Q: What does r2SCAN with HSE06 band edges give for O on F's site in Ba2BN2F in Pnma (remark: further charges may be stable)?
A: The zero-phonon line for electron capture in charge state 0 is 3.09 eV, the relaxation energy E_rel (electron capture, initial charge 0) is 0.57 eV, the mean phonon energy of the q → q − 1 electron-capture transition with q = 0 is 45 meV, the S (Huang–Rhys, lower bound) for e⁻ capture at q = 0 is 12.7, the classical electron capture barrier ΔEb (initial charge 0) is 2.78 eV and the emission peak energy for radiative electron capture in charge state 0 is 2.52 eV.

Task: estimate the r2SCAN with HSE06 band edges result for a Mg atom occupying a Zr lattice site in ordered Hf₀.₅Zr₀.₅O₂ in P2₁ (remark: further charges may be stable).
Answer: zero-phonon line for electron capture in charge state 0 4.34 eV, relaxation energy E_rel (electron capture, initial charge 0) 3.78 eV, mean phonon energy of the q → q − 1 electron-capture transition with q = 0 61 meV, S (Huang–Rhys, lower bound) for e⁻ capture at q = 0 62.1 and classical electron capture barrier ΔEb (initial charge 0) 0.02 eV

Q: What does r2SCAN with HSE06 band edges give for a Zn-on-Ag antisite in AgPS₄Zn in Pna2₁ (remark: further charges may be stable)?
A: The zero-phonon line for hole capture in charge state -1 is 2.36 eV, the relaxation energy for hole capture in charge state -1 is 0.72 eV, the average vibrational quantum for hole capture by a center of charge -1 is 26 meV, the classical activation barrier to radiationless hole capture at a centre of charge -1 is 0.92 eV, the peak emission energy Eem for hole capture at charge -1 (if radiative) is 1.63 eV and the emission linewidth at 300 K for hole capture by the -1 charge state is 0.47 eV.

Q: What does r2SCAN with HSE06 band edges give for a Cl atom occupying an O lattice site in BFMg₂O₃ in Pnma (4c site (0.03, 0.25, 0.86))?
A: The zero-phonon line for hole capture in charge state -1 is 4.53 eV, the relaxation energy for hole capture in charge state -1 is 2.24 eV, the average vibrational quantum for hole capture by a center of charge -1 is 99 meV, the lower bound on the electron–phonon coupling strength (Huang–Rhys S) for hole capture at defect charge -1 is 22.7, the classical activation barrier to radiationless hole capture at a centre of charge -1 is 0.58 eV and the peak emission energy Eem for hole capture at charge -1 (if radiative) is 2.28 eV.

Q: What does r2SCAN with HSE06 band edges give for an As monovacancy in orthorhombic AsCa₃N (remark: further charges may be stable)?
A: The zero-phonon line for electron capture in charge state +2 is 1.21 eV, the relaxation energy E_rel (electron capture, initial charge +2) is 0.38 eV, the mean phonon energy of the q → q − 1 electron-capture transition with q = +2 is 37 meV, the S (Huang–Rhys, lower bound) for e⁻ capture at q = +2 is 10.2, the classical electron capture barrier ΔEb (initial charge +2) is 0.45 eV and the emission peak energy for radiative electron capture in charge state +2 is 0.82 eV.

Task: estimate the r2SCAN with HSE06 band edges result for a U-on-Pb antisite in lead uranate in Pbcm (remark: further charges may be stable).
Answer: zero-phonon line for electron capture in charge state +3 1.59 eV, relaxation energy E_rel (electron capture, initial charge +3) 0.59 eV, mean phonon energy of the q → q − 1 electron-capture transition with q = +3 45 meV, S (Huang–Rhys, lower bound) for e⁻ capture at q = +3 13.2, classical electron capture barrier ΔEb (initial charge +3) 0.42 eV and emission peak energy for radiative electron capture in charge state +3 1.00 eV

Task: estimate the r2SCAN with HSE06 band edges result for N vacancy in Al17O21N3 in P1 (site 1a at 0.86 0.09 0.84) (remark: further charges may be stable).
Answer: zero-phonon line for electron capture in charge state +2 4.05 eV, mean phonon energy of the q → q − 1 electron-capture transition with q = +2 71 meV and emission peak energy for radiative electron capture in charge state +2 2.67 eV

Q: What does r2SCAN+rVV10 with HSE06 band edges give for a F atom occupying an O lattice site in C₁₆H₁₂N₂O₈ in P-1 (2i site at (0.31, 0.17, 0.72))?
A: The zero-phonon line for electron capture in charge state +1 is 2.40 eV, the relaxation energy E_rel (electron capture, initial charge +1) is 0.25 eV, the mean phonon energy of the q → q − 1 electron-capture transition with q = +1 is 121 meV, the classical electron capture barrier ΔEb (initial charge +1) is 4.57 eV, the emission peak energy for radiative electron capture in charge state +1 is 2.14 eV and the spectral width of the emission at T = 300 K (e⁻ capture, initial q = +1) is 0.42 eV.

Q: What does r2SCAN with HSE06 band edges give for an Al monovacancy in sapphire (aluminium oxide) (remark: further charges may be stable)?
A: The zero-phonon line for electron capture in charge state -2 is 4.70 eV, the relaxation energy E_rel (electron capture, initial charge -2) is 1.46 eV, the mean phonon energy of the q → q − 1 electron-capture transition with q = -2 is 82 meV, the S (Huang–Rhys, lower bound) for e⁻ capture at q = -2 is 17.7, the classical electron capture barrier ΔEb (initial charge -2) is 1.81 eV and the emission peak energy for radiative electron capture in charge state -2 is 3.25 eV.

Task: estimate the r2SCAN with HSE06 band edges result for a N-on-Al antisite in ordered Ga₀.₅Al₀.₅N in P3m1.
Answer: zero-phonon line for electron capture in charge state +1 2.28 eV, relaxation energy E_rel (electron capture, initial charge +1) 0.77 eV, mean phonon energy of the q → q − 1 electron-capture transition with q = +1 59 meV, classical electron capture barrier ΔEb (initial charge +1) 0.74 eV, emission peak energy for radiative electron capture in charge state +1 1.51 eV and spectral width of the emission at T = 300 K (e⁻ capture, initial q = +1) 0.56 eV

Q: What does hybrid DFT (HSE06) give for a Fe atom occupying a Ga lattice site in IGZO in R3m?
A: The zero-phonon line for electron capture in charge state +1 is 2.39 eV, the relaxation energy E_rel (electron capture, initial charge +1) is 0.97 eV, the mean phonon energy of the q → q − 1 electron-capture transition with q = +1 is 82 meV, the S (Huang–Rhys, lower bound) for e⁻ capture at q = +1 is 11.7, the classical electron capture barrier ΔEb (initial charge +1) is 0.53 eV and the emission peak energy for radiative electron capture in charge state +1 is 1.43 eV.

Task: estimate the hybrid DFT (HSE06) result for a N atom occupying an O lattice site in ordered Sn₀.₇₅Ge₀.₂₅O₂ in Immm (4h site at (0, 0.2, 0.5)).
Answer: zero-phonon line for hole capture in charge state -1 2.24 eV, relaxation energy for hole capture in charge state -1 1.11 eV, average vibrational quantum for hole capture by a center of charge -1 60 meV, lower bound on the electron–phonon coupling strength (Huang–Rhys S) for hole capture at defect charge -1 18.6, classical activation barrier to radiationless hole capture at a centre of charge -1 0.28 eV and peak emission energy Eem for hole capture at charge -1 (if radiative) 1.12 eV

Q: What does r2SCAN with HSE06 band edges give for Mg on Li's site in Li2B6O9F2 in Cc (site 4a at 0.08 0.25 0.17)?
A: The zero-phonon line for hole capture in charge state -3 is 7.16 eV, the relaxation energy for hole capture in charge state -3 is 2.60 eV, the average vibrational quantum for hole capture by a center of charge -3 is 67 meV, the classical activation barrier to radiationless hole capture at a centre of charge -3 is 2.00 eV, the peak emission energy Eem for hole capture at charge -3 (if radiative) is 4.56 eV and the emission linewidth at 300 K for hole capture by the -3 charge state is 1.06 eV.

Q: What does r2SCAN with HSE06 band edges give for a Mg monovacancy in ordered Mg₀.₇₅Zn₀.₂₅O in Cmmm (at (0, 0, 0), Wyckoff 2a)?
A: The zero-phonon line for electron capture in charge state -1 is 3.60 eV, the relaxation energy E_rel (electron capture, initial charge -1) is 0.88 eV, the mean phonon energy of the q → q − 1 electron-capture transition with q = -1 is 72 meV, the S (Huang–Rhys, lower bound) for e⁻ capture at q = -1 is 12.2, the classical electron capture barrier ΔEb (initial charge -1) is 2.10 eV and the emission peak energy for radiative electron capture in charge state -1 is 2.72 eV.

Q: What does r2SCAN with HSE06 band edges give for a Mn atom occupying a Sb lattice site in Cd₂K₃O₆Sb in C2/m?
A: The zero-phonon line for electron capture in charge state 0 is 2.01 eV, the relaxation energy E_rel (electron capture, initial charge 0) is 0.50 eV, the mean phonon energy of the q → q − 1 electron-capture transition with q = 0 is 57 meV, the S (Huang–Rhys, lower bound) for e⁻ capture at q = 0 is 8.8, the classical electron capture barrier ΔEb (initial charge 0) is 1.13 eV and the emission peak energy for radiative electron capture in charge state 0 is 1.51 eV.

Q: What does r2SCAN+rVV10 with HSE06 band edges give for N on Se's site in BaGa2Se4 in Cccm (site 8l at 0.24 0.91 0)?
A: The zero-phonon line for electron capture in charge state 0 is 1.92 eV, the relaxation energy E_rel (electron capture, initial charge 0) is 0.85 eV, the mean phonon energy of the q → q − 1 electron-capture transition with q = 0 is 22 meV, the S (Huang–Rhys, lower bound) for e⁻ capture at q = 0 is 37.8, the classical electron capture barrier ΔEb (initial charge 0) is 0.34 eV and the emission peak energy for radiative electron capture in charge state 0 is 1.07 eV.

Q: What does r2SCAN with HSE06 band edges give for interstitial O in Sc6TeO12 in R-3?
A: The zero-phonon line for hole capture in charge state -1 is 2.97 eV and the classical activation barrier to radiationless hole capture at a centre of charge -1 is 0.03 eV.

Q: What does r2SCAN with HSE06 band edges give for a Cr atom occupying a Zn lattice site in chalcopyrite-type zinc silicon diphosphide?
A: The zero-phonon line for electron capture in charge state +1 is 1.36 eV, the relaxation energy E_rel (electron capture, initial charge +1) is 0.14 eV, the mean phonon energy of the q → q − 1 electron-capture transition with q = +1 is 41 meV, the S (Huang–Rhys, lower bound) for e⁻ capture at q = +1 is 3.5, the classical electron capture barrier ΔEb (initial charge +1) is 2.54 eV and the emission peak energy for radiative electron capture in charge state +1 is 1.21 eV.

Task: estimate the r2SCAN+rVV10 with HSE06 band edges result for a Co atom occupying an In lattice site in ordered AgInTe₀.₅Se₁.₅ in C2.
Answer: zero-phonon line for electron capture in charge state 0 0.51 eV, relaxation energy E_rel (electron capture, initial charge 0) 0.11 eV, emission peak energy for radiative electron capture in charge state 0 0.41 eV and spectral width of the emission at T = 300 K (e⁻ capture, initial q = 0) 0.18 eV

Q: What does r2SCAN+rVV10 with HSE06 band edges give for an As-on-In antisite in AsInS₄ in I-4?
A: The zero-phonon line for electron capture in charge state +1 is 2.08 eV, the relaxation energy E_rel (electron capture, initial charge +1) is 0.66 eV, the mean phonon energy of the q → q − 1 electron-capture transition with q = +1 is 32 meV, the S (Huang–Rhys, lower bound) for e⁻ capture at q = +1 is 20.6, the classical electron capture barrier ΔEb (initial charge +1) is 0.75 eV and the emission peak energy for radiative electron capture in charge state +1 is 1.41 eV.

Q: What does r2SCAN+rVV10 with HSE06 band edges give for a F atom occupying a S lattice site in orthorhombic germanium(II) sulfide?
A: The zero-phonon line for hole capture in charge state -1 is 0.91 eV, the relaxation energy for hole capture in charge state -1 is 0.40 eV, the average vibrational quantum for hole capture by a center of charge -1 is 19 meV, the lower bound on the electron–phonon coupling strength (Huang–Rhys S) for hole capture at defect charge -1 is 20.7, the classical activation barrier to radiationless hole capture at a centre of charge -1 is 0.16 eV and the peak emission energy Eem for hole capture at charge -1 (if radiative) is 0.51 eV.

Task: estimate the r2SCAN with HSE06 band edges result for an Ag monovacancy in AgO₄VZn in I-4 (remark: further charges may be stable).
Answer: zero-phonon line for electron capture in charge state 0 2.53 eV, relaxation energy E_rel (electron capture, initial charge 0) 0.92 eV, mean phonon energy of the q → q − 1 electron-capture transition with q = 0 50 meV, classical electron capture barrier ΔEb (initial charge 0) 0.70 eV, emission peak energy for radiative electron capture in charge state 0 1.61 eV and spectral width of the emission at T = 300 K (e⁻ capture, initial q = 0) 0.58 eV

Q: What does r2SCAN with HSE06 band edges give for a Mn atom occupying a Sc lattice site in CaO₆Sc₂Ti in R3 (at (0, 0, 0.22), Wyckoff 3a) (remark: further charges may be stable)?
A: The zero-phonon line for hole capture in charge state 0 is 2.95 eV, the relaxation energy for hole capture in charge state 0 is 1.28 eV, the average vibrational quantum for hole capture by a center of charge 0 is 57 meV, the lower bound on the electron–phonon coupling strength (Huang–Rhys S) for hole capture at defect charge 0 is 22.4, the classical activation barrier to radiationless hole capture at a centre of charge 0 is 0.54 eV and the peak emission energy Eem for hole capture at charge 0 (if radiative) is 1.67 eV.

Q: What does r2SCAN with HSE06 band edges give for an Al-on-N antisite in w-aluminium nitride?
A: The zero-phonon line for hole capture in charge state +3 is 2.80 eV, the relaxation energy for hole capture in charge state +3 is 0.98 eV, the average vibrational quantum for hole capture by a center of charge +3 is 62 meV, the classical activation barrier to radiationless hole capture at a centre of charge +3 is 0.85 eV, the peak emission energy Eem for hole capture at charge +3 (if radiative) is 1.82 eV and the emission linewidth at 300 K for hole capture by the +3 charge state is 0.64 eV.

Task: estimate the r2SCAN with HSE06 band edges result for a Ga-on-La antisite in GaLa₃O₆ in Cmc2₁ (Wyckoff site 8b, x = 0.19, y = 0.39, z = 0.04) (remark: further charges may be stable).
Answer: zero-phonon line for hole capture in charge state -2 3.76 eV, relaxation energy for hole capture in charge state -2 1.34 eV, average vibrational quantum for hole capture by a center of charge -2 45 meV, lower bound on the electron–phonon coupling strength (Huang–Rhys S) for hole capture at defect charge -2 29.5 and peak emission energy Eem for hole capture at charge -2 (if radiative) 2.42 eV

Q: What does r2SCAN with HSE06 band edges give for a Fe atom occupying a Ga lattice site in ordered In₀.₁₂₅Ga₀.₈₇₅As in F-43m (24g (0.0, 0.25, 0.25))?
A: The zero-phonon line for hole capture in charge state -1 is 0.61 eV, the relaxation energy for hole capture in charge state -1 is 0.05 eV, the peak emission energy Eem for hole capture at charge -1 (if radiative) is 0.56 eV and the emission linewidth at 300 K for hole capture by the -1 charge state is 0.12 eV.

Q: What does r2SCAN with HSE06 band edges give for N on O's site in NaPO3 in P-1 (site 2i at 0.13 0.91 0.24) (remark: further charges may be stable)?
A: The zero-phonon line for electron capture in charge state 0 is 4.60 eV, the relaxation energy E_rel (electron capture, initial charge 0) is 1.37 eV, the mean phonon energy of the q → q − 1 electron-capture transition with q = 0 is 91 meV, the S (Huang–Rhys, lower bound) for e⁻ capture at q = 0 is 15.0, the classical electron capture barrier ΔEb (initial charge 0) is 1.92 eV and the emission peak energy for radiative electron capture in charge state 0 is 3.24 eV.

Q: What does r2SCAN with HSE06 band edges give for a K atom occupying a Ba lattice site in BaO₃Sr₂ in Immm (remark: further charges may be stable)?
A: The zero-phonon line for electron capture in charge state 0 is 3.30 eV, the relaxation energy E_rel (electron capture, initial charge 0) is 0.72 eV, the mean phonon energy of the q → q − 1 electron-capture transition with q = 0 is 39 meV, the S (Huang–Rhys, lower bound) for e⁻ capture at q = 0 is 18.3, the classical electron capture barrier ΔEb (initial charge 0) is 2.34 eV and the emission peak energy for radiative electron capture in charge state 0 is 2.59 eV.

Task: estimate the r2SCAN with HSE06 band edges result for a Si monovacancy in ordered Ge₀.₃₁₂₅Si₀.₆₈₇₅ in Cm (at (1.0, 0, 0.5), Wyckoff 2a).
Answer: zero-phonon line for hole capture in charge state -1 0.58 eV, relaxation energy for hole capture in charge state -1 0.21 eV, average vibrational quantum for hole capture by a center of charge -1 22 meV, lower bound on the electron–phonon coupling strength (Huang–Rhys S) for hole capture at defect charge -1 9.7, classical activation barrier to radiationless hole capture at a centre of charge -1 0.16 eV and peak emission energy Eem for hole capture at charge -1 (if radiative) 0.37 eV

Task: estimate the r2SCAN+rVV10 with HSE06 band edges result for S on As's site in RbGe3As3 in Pnma (site 4c at 0.12 0.25 0.42).
Answer: zero-phonon line for electron capture in charge state 0 0.65 eV, relaxation energy E_rel (electron capture, initial charge 0) 0.56 eV, mean phonon energy of the q → q − 1 electron-capture transition with q = 0 14 meV, S (Huang–Rhys, lower bound) for e⁻ capture at q = 0 39.9 and classical electron capture barrier ΔEb (initial charge 0) 0.00 eV

Task: estimate the r2SCAN with HSE06 band edges result for a Ba monovacancy in Ba₂O₆SrTe in R-3 (remark: further charges may be stable).
Answer: zero-phonon line for electron capture in charge state -1 3.91 eV, relaxation energy E_rel (electron capture, initial charge -1) 1.41 eV, mean phonon energy of the q → q − 1 electron-capture transition with q = -1 52 meV, S (Huang–Rhys, lower bound) for e⁻ capture at q = -1 27.3, classical electron capture barrier ΔEb (initial charge -1) 1.10 eV and emission peak energy for radiative electron capture in charge state -1 2.50 eV

Task: estimate the r2SCAN with HSE06 band edges result for an O monovacancy in orthorhombic perovskite GaO₃Y (8d site (0.2, 0.55, 0.7)) (remark: further charges may be stable).
Answer: zero-phonon line for hole capture in charge state +1 3.43 eV, relaxation energy for hole capture in charge state +1 1.12 eV, average vibrational quantum for hole capture by a center of charge +1 51 meV, lower bound on the electron–phonon coupling strength (Huang–Rhys S) for hole capture at defect charge +1 22.2, classical activation barrier to radiationless hole capture at a centre of charge +1 1.19 eV and peak emission energy Eem for hole capture at charge +1 (if radiative) 2.31 eV